Calculated properties

r²SCAN+rVV10 run on Bi(0001) on LaInO₃(100) (orthorhombic perovskite structure) finished: interfacial distance = 2.58 Å